crystal & space group & theory & formation energy [eV per atom] & experiment \\
\hline
Mg(NO3)2 & P-3m1 & r2SCAN+rVV10 & -0.92 & Mg(NO3)2 (Pa-3): formation enthalpy -188.7 kcal/mol (298 K) \\
Y3Ag & Immm & DFT-r2SCAN & -0.10 & - \\
Ba2HgBi2 & Cmc21 & r2SCAN+rVV10 & -0.91 & - \\
NaCuSe2 & Pnnm & r2SCAN+rVV10 & -0.58 & - \\